Computed values

At the r2SCAN level, EuZn in Pm-3m shows a net magnetic moment of 0.00 μB per atom.